DFT results

PdZr2 (I4/mcm) / r2SCAN / Zr-4d N(EF) per eV per Zr atom 1.17 / Pd-4d N(EF) per eV per Pd atom 0.16
NbTiC2 (R-3m) / r2SCAN / Ti-3d N(EF) per eV per Ti atom 0.38 / Nb-4d N(EF) per eV per Nb atom 0.47 / C-2p N(EF) per eV per C atom 0.16